{"compound": "AgCuRu", "space_group": "P3m1", "method": "DFT-LDA", "unit-cell volume (Z = 1) [Å³]": 40.59}
{"compound": "LiScNiGe", "space_group": "F4̄3m", "method": "GGA-PBEsol", "unit cell volume (Z = 4) [Å³]": 213.9}
{"compound": "B2 RuAl", "method": "HSE06 hybrid DFT", "unit cell volume [Å³]": 26.26, "number of atoms in the cell": 2}
{"compound": "Ca₃MgSe₄", "space_group": "Pm3̄m", "method": "DFT-LDA", "unit cell volume [Å³]": 187.6, "number of formula units Z": 1}
{"compound": "Ta2Pd9Ga", "space_group": "P4/mmm", "method": "r2SCAN meta-GGA", "unit cell volume [Å³]": 180.6, "number of atoms in the cell": 12}
{"compound": "Pt₃PdS₈", "space_group": "R3̄m", "method": "r²SCAN+D3(BJ)", "cell volume (hexagonal axes, 36 atoms) [Å³]": 706.0}
{"compound": "CuAu-ordered Ga₂SbAs", "method": "PET-OMAD-S (machine-learned potential)", "unit cell volume [Å³]": 102.1, "number of formula units Z": 1}
{"compound": "LiMo₃Te₃", "space_group": "P6₃/m", "method": "r2SCAN meta-GGA", "conventional cell volume (14 atoms) [Å³]": 370.0}
{"compound": "CsLaTa2O7", "space_group": "P4/mmm", "method": "HSE06 hybrid DFT", "unit cell volume [Å³]": 173.9, "number of formula units Z": 1, "volume per atom [Å³]": 15.81}
{"compound": "GaAlSb2", "space_group": "R3m", "method": "r²SCAN+rVV10", "volume of the conventional unit cell (hexagonal axes) [Å³]": 346.0, "number of formula units Z": 3}
{"compound": "rocksalt HfN", "method": "MACE-MPA-0 (machine-learned potential)", "volume of the unit cell (8 atoms) [Å³]": 93.19, "volume per atom [Å³]": 11.65}
{"compound": "Ni2AuAg", "space_group": "Fm-3m", "method": "MACE-MPA-0 (machine-learned potential)", "volume of the unit cell (Z = 4) [Å³]": 231.9}
{"compound": "InAlSb2", "space_group": "P3m1", "method": "GGA-PBEsol", "conventional cell volume [Å³]": 127.0, "number of formula units Z": 1}
{"compound": "MgHg₃S₃Se", "space_group": "R3m", "method": "GAM", "unit-cell volume (hexagonal axes) [Å³]": 667.6, "number of formula units Z": 3}
{"compound": "La₅Th₃Ge₆", "space_group": "Amm2", "method": "r2SCAN meta-GGA", "unit cell volume [Å³]": 776.4, "number of atoms in the cell": 28}
{"compound": "K₂InNbS₄", "space_group": "I4̄2m", "method": "r²SCAN+rVV10", "volume of the conventional unit cell (16 atoms) [Å³]": 437.9, "volume per atom [Å³]": 27.37}
{"compound": "Fe₃NiAl₄", "space_group": "P4/mmm", "method": "r2SCAN meta-GGA", "cell volume (Z = 1) [Å³]": 97.68}
{"compound": "InAl₃NAs₃", "space_group": "P3m1", "method": "GGA-PBEsol", "unit cell volume (Z = 1) [Å³]": 166.0, "volume per atom [Å³]": 20.75}
{"compound": "ordered Cd₀.₈Zn₀.₂Se", "space_group": "I4̄", "method": "r2SCAN meta-GGA", "cell volume [Å³]": 549.6, "number of atoms in the cell": 20}
{"compound": "Hf3ZrN4", "space_group": "Cmmm", "method": "GGA-PBEsol", "unit cell volume [Å³]": 184.1, "number of formula units Z": 2}
{"compound": "Hf₅In₃", "space_group": "Cmmm", "method": "PET-OMAD-S (machine-learned potential)", "cell volume (Z = 2) [Å³]": 337.3}
{"compound": "Li₂ThAs₂", "space_group": "P3̄m1", "method": "r²SCAN+rVV10", "cell volume [Å³]": 110.7, "number of atoms in the cell": 5, "volume per atom [Å³]": 22.14}
{"compound": "WCo", "space_group": "Pmma", "method": "GGA-PBEsol", "conventional cell volume (4 atoms) [Å³]": 50.79}
{"compound": "MnSn₅Cl₁₂", "space_group": "C2/m", "method": "r²SCAN+U+rVV10", "unit cell volume [Å³]": 1016, "number of atoms in the cell": 36, "volume per atom [Å³]": 28.21}
{"compound": "Ge₂As₂O", "space_group": "Cmc2₁", "method": "r²SCAN+D3(BJ)", "unit cell volume (20 atoms) [Å³]": 417.2}
{"compound": "antifluorite Mg₂Ge", "method": "PET-OMAD-S (machine-learned potential)", "volume of the unit cell (12 atoms) [Å³]": 257.1}
{"compound": "YSn₂", "space_group": "Cmcm", "method": "rev-vdW-DF2", "volume of the unit cell (Z = 4) [Å³]": 312.1, "volume per atom [Å³]": 26.01}
{"compound": "α-NbO2", "space_group": "I41/a", "method": "SCAN", "volume of the conventional unit cell [Å³]": 1125, "number of formula units Z": 32}
{"compound": "AgHgPS₄", "space_group": "Pc", "method": "GGA-PBEsol", "volume of the conventional unit cell (Z = 2) [Å³]": 297.9}
{"compound": "MoCu", "space_group": "P4/mmm", "method": "GGA-PBEsol", "unit cell volume (Z = 1) [Å³]": 26.68}
{"compound": "RbKS", "space_group": "F4̄3m", "method": "PET-MAD-S 1.6 (machine-learned potential)", "conventional cell volume [Å³]": 436.4, "number of formula units Z": 4}
{"compound": "HfMn₂Cu₂Zn", "space_group": "Imm2", "method": "HSE06 hybrid DFT", "unit cell volume (12 atoms) [Å³]": 160.0, "volume per atom [Å³]": 13.33}